{"formula": "tetragonal TiTaRuAl5", "sg": "P4/mmm", "xc": "optB88-vdW", "unit cell volume [Å³]": 124.8, "number of formula units Z": 1, "volume per atom [Å³]": 15.60}
{"formula": "tetragonal BaPtIn5", "sg": "P4/mmm", "xc": "SG4", "unit cell volume (Z = 1) [Å³]": 177.1, "volume per atom [Å³]": 25.30}
{"formula": "triclinic C3Se8", "sg": "P-1", "xc": "HSE06+D3", "unit cell volume (22 atoms) [Å³]": 558.4}
{"formula": "orthorhombic KZn2F5", "sg": "Immm", "xc": "PET-MAD-S 1.6 (machine-learned potential)", "unit cell volume (Z = 2) [Å³]": 190.3, "volume per atom [Å³]": 11.90}
{"formula": "BeZnSn2P2As2", "sg": "P1", "xc": "PBEsol", "unit cell volume (Z = 1) [Å³]": 176.7}
{"formula": "rhombohedral PbZnSSe", "sg": "R3m", "xc": "PBE", "unit cell volume (hexagonal axes, Z = 3) [Å³]": 356.2}
{"formula": "monoclinic NiScRhO5", "sg": "Cc", "xc": "r2SCAN+U", "unit cell volume [Å³]": 350.1, "number of formula units Z": 4}
{"formula": "monoclinic AlTaO4", "sg": "P2/c", "xc": "PBEsol", "unit cell volume (Z = 2) [Å³]": 120.8}
{"formula": "cubic Cd3SnO", "sg": "Pm-3m", "xc": "optB88-vdW", "unit cell volume [Å³]": 104.5, "number of atoms in the cell": 5}
{"formula": "rhombohedral Zn2ScAl3O8", "sg": "R-3m", "xc": "MACE-MPA-0 (machine-learned potential)", "unit cell volume (hexagonal axes) [Å³]": 436.3, "number of formula units Z": 3, "volume per atom [Å³]": 10.39}
{"formula": "tetragonal Ni6PdPt", "sg": "P4/mmm", "xc": "PBE", "unit cell volume [Å³]": 97.28, "number of formula units Z": 1}
{"formula": "tetragonal MgCr2Pt9", "sg": "P4/mmm", "xc": "r2SCAN", "unit cell volume (Z = 1) [Å³]": 178.8}
{"formula": "VPt3S4Se4", "sg": "Pm", "xc": "rVV10", "unit cell volume (Z = 1) [Å³]": 243.1, "volume per atom [Å³]": 20.26}
{"formula": "orthorhombic In2AlN3", "sg": "Cmc2_1", "xc": "r2SCAN+rVV10", "unit cell volume [Å³]": 324.0, "number of atoms in the cell": 24}
{"formula": "rhombohedral TiVCl6", "sg": "R-3", "xc": "r2SCAN+U", "unit cell volume (hexagonal axes, 24 atoms) [Å³]": 533.8}
{"formula": "orthorhombic CsCdAlAs2", "sg": "Pnma", "xc": "HSE06+D3", "unit cell volume (Z = 4) [Å³]": 510.8}
{"formula": "tetragonal HfSiO4", "sg": "P-4m2", "xc": "PBE", "unit cell volume (6 atoms) [Å³]": 62.28}
{"formula": "cubic LiCuS", "sg": "F-43m", "xc": "PBE", "unit cell volume [Å³]": 172.9, "number of formula units Z": 4, "volume per atom [Å³]": 14.41}
{"formula": "monoclinic NbPt3S4Se4", "sg": "P2/m", "xc": "rVV10", "unit cell volume [Å³]": 254.1, "number of formula units Z": 1}
{"formula": "MoTiSnS6", "sg": "P3m1", "xc": "rev-vdW-DF2", "unit cell volume (Z = 1) [Å³]": 177.4}
{"formula": "L10 AuCu", "sg": "P4/mmm", "xc": "WC", "unit cell volume [Å³]": 28.55, "number of atoms in the cell": 2, "volume per atom [Å³]": 14.28}
{"formula": "tetragonal Pr24Mg7Mo", "sg": "P4/mmm", "xc": "r2SCAN", "unit cell volume (32 atoms) [Å³]": 1032}
{"formula": "orthorhombic IrRh3", "sg": "Cmmm", "xc": "LDA", "unit cell volume (Z = 2) [Å³]": 107.3}
{"formula": "rhombohedral In2Ga2AlAs5", "sg": "R3m", "xc": "PBEsol", "unit cell volume (hexagonal axes, 30 atoms) [Å³]": 747.9}